Within r²SCAN, BaEr2CoO5 (Immm) is found to have a TMF (4f moments excluded) of 342 K, a paramagnetic Curie temperature θp with 4f moments omitted of -333 K, a magnon bandwidth W of 62 meV, a speed of the fastest magnons of 35 km/s and a slowest magnon speed of 0.42 km/s.